Simulation summary

- InPd$_{5}$As (P4/mmm): MACE-MPA-0 (machine-learned potential) (remark: without LO-TO splitting) ω$_{max}$(Γ) 212 cm-1
- GaZr$_{4}$N$_{3}$ (P6$_{3}$/mmc): DFT-r2SCAN (remark: without LO-TO splitting) ω$_{max}$(Γ) 530 cm-1
- NaPt2Se3 (R-3m): Hartree-Fock (remark: doubtful: it relaxed to a cell whose proportions differ from the given one's by over 8%; without LO-TO splitting) ω$_{max}$(Γ) 260 cm-1
- AgMg$_{2}$AlSe$_{4}$ (I-42m): DFT-r2SCAN (remark: without LO-TO splitting) ω$_{max}$(Γ) 357 cm-1
- Mg$_{3}$Hf$_{4}$Zr$_{2}$ (P-1), P = 1 GPa: DFT-PBEsol (remark: without LO-TO splitting) ω$_{max}$(Γ) 250 cm-1
- SnSi4Ge2C (Cm), -1.5% biaxial strain in the (001) plane: DFT-PBEsol (remark: without LO-TO splitting) ω$_{max}$(Γ) 737 cm-1
- germanium carbide (GeC) (P-6m2): DFT-r2SCAN (remark: without LO-TO splitting) ω$_{max}$(Γ) 896 cm-1
- HfCuGeSi (P4/nmm): MACE-MPA-0 (machine-learned potential) (remark: without LO-TO splitting) ω$_{max}$(Γ) 313 cm-1
- chalcopyrite TlCuS$_{2}$ (I-42d): DFT-r2SCAN (remark: without LO-TO splitting) ω$_{max}$(Γ) 290 cm-1
- Zn$_{2}$VSe$_{4}$ (I-4): MACE-MPA-0 (machine-learned potential) (remark: without LO-TO splitting) ω$_{max}$(Γ) 276 cm-1
- K3Ca2UTe6 (C2/m): r2SCAN+rVV10 (remark: without LO-TO splitting) ω$_{max}$(Γ) 182 cm-1
- MoN (P63/mmc), -1.2% biaxial strain in the (10-10) plane: PET-OMAD-S (machine-learned potential) (remark: without LO-TO splitting) ω$_{max}$(Γ) 647 cm-1
- BiSbTe$_{2}$Br$_{2}$ (Pm): MACE-MPA-0+D3(BJ) (machine-learned potential) (remark: without LO-TO splitting) ω$_{max}$(Γ) 174 cm-1
- CsKS (R-3m): DFT-r2SCAN (remark: without LO-TO splitting) ω$_{max}$(Γ) 183 cm-1
- ScZrSnC (P-3m1): DFT-HSE06 (remark: without LO-TO splitting) ω$_{max}$(Γ) 570 cm-1
- Rb$_{2}$Cu$_{2}$HfS$_{4}$ (C222): DFT-PBEsol (remark: without LO-TO splitting) ω$_{max}$(Γ) 382 cm-1